First-principles data

r2SCAN predicts that LaRhSbO [P4/nmm] has a D(E$_{F}$) of 0.52 per eV per atom.
r2SCAN predicts that TaCoGa2 [P4/mmm] has an interband ε$_{2}$ at 0.5 eV of 43, an interband ε$_{2}$ at 0.75 eV of 47, an interband ε$_{2}$ at 1 eV of 45, an interband ε$_{2}$ at 1.25 eV of 31, an interband ε$_{2}$ at 1.5 eV of 26 and an interband ε$_{2}$ at 2 eV of 20.
r2SCAN gives MgNi$_{2}$Ga$_{2}$ [P$\bar{3}$m1] an intensity reflection coefficient at 450 nm of 45 %, an intensity reflection coefficient at 550 nm of 35 %, an intensity reflection coefficient at 633 nm of 47 % and an intensity reflection coefficient at 650 nm of 50 %.
LDA predicts that MnCo$_{2}$CuN [P4/mmm] has a mean density of states in a window of roughly ±0.2 eV centred on E$_{F}$ of 0.921 states/eV per atom, a spin polarization near the Fermi level of -32.26 % and a maximum atom-resolved spin moment of 1.641 μB.
HSE06 predicts that a H$_{i}$ center in glassy Al$_{0.25}$Hf$_{0.125}$O$_{0.625}$ (arithmetic mean over sites, Fermi level at E$_{V}$, with respect to molecular H$_{2}$) (remark: this method failed its lab check; a learned potential made the glass) has a defect formation energy E$_{f}$ in the +1 charge state of -3.18 eV and a defect formation energy E$_{f}$ in the -1 charge state of 4.76 eV.
r2SCAN gives SmBS$_{3}$ [Pna2$_{1}$] (at 300 kelvin) a κ$_{lat}$ of 1.6 W/m-K, a phonon thermal conductivity of the isotopically pure crystal of 1.6 W/m-K, a lattice thermal conductivity of a polycrystal with 100 nm grains of 1.2 W/m-K, a lattice contribution to the thermal diffusivity of 0.94 mm²/s, a volumetric heat capacity at constant volume of 1.70 MJ/(m³ K) and a C$_{v}$-weighted anharmonic phonon linewidth as % of frequency of 2.8.
r2SCAN gives CaMg$_{4}$Ag$_{2}$ [Cmmm] a L* (CIELAB colour) of 92, an a* of 0.00, a CIELAB b* of 4 and a CIE 1976 a,b chroma of 4.
r2SCAN+U gives Sr$_{3}$LaCr$_{2}$O$_{8}$ [Amm2] a total magnetic moment per atom of 0.00 μB per atom.
PBEsol gives SnTe [P6$_{3}$/mmc] a formation energy per atom of -0.24 eV/atom. Experiment gives SnTe (cubic, Fm-3m) a formation enthalpy of -61.1 kJ/mol.
r2SCAN+rVV10 predicts that HfTe$_{2}$(0001) covered by Cu$_{3}$Au(111) has a work of interfacial separation of 0.866 J m-2, a shortest interatomic distance across the interface of 2.70 Å and an interfacial contact potential of 0.141 eV.
r2SCAN+rVV10 predicts that Ba$_{2}$LaS$_{3}$ [P$\bar{3}$m1] has a volume-normalized absorption cross section of a small nanosphere in water (400–700 nm) of 5.5 μm²/μm³ and a volume-normalized absorption cross section of a small nanosphere in water (700–1350 nm) of 25 μm²/μm³.
r2SCAN gives SrAc$_{2}$H$_{4}$S$_{2}$ [I4/mmm] (at 600 kelvin) an a-axis lattice thermal conductivity of a single 100 nm grain of 3.1 W/m-K, a phonon thermal conductivity in the b direction inside one 100 nm grain of 3.1 W/m-K and a lattice thermal conductivity along the c axis within a single 100 nm grain of 1.4 W/m-K.